Calculated properties

Within DFT (r2SCAN), C4HfTi3 in Pm-3m is found to have a magnetic moment of 0.00 μB/formula unit.

Mg2Mn3O8 in R-3m was studied in r²SCAN+U (remark: the magnetic order is undecided), where its magnetic moment equals 9.00 μB/formula unit.